DFT results

Compound; Space group; Theory; Lowest optical phonon at the zone centre (negative if imaginary) [cm⁻¹]; Mean lattice thermal conductivity at 300 K [W/(m K)]; Mean lattice thermal conductivity at 300 K with a single isotope of each element [W/(m K)]
ordered Mg0.2Cd0.8Se0.2Te0.8; Imm2, no. 44; r2SCAN meta-GGA; 29.72; 3.868; 3.922